Computed values

Calculations on tetragonal W2O3(PO4)2 [P42/m, No. 84] with r2SCAN+rVV10 yield a cell volume V (30 atoms) of 405.3 Å³ and a volume per atom of 13.51 Å³.
Calculations on rhombohedral Ta2W3Nb2 [R-3m, No. 166] with r2SCAN+SOC yield a unit cell volume (hexagonal axes) of 355.2 Å³, a number of formula units Z of 3 and a volume per atom of 16.91 Å³.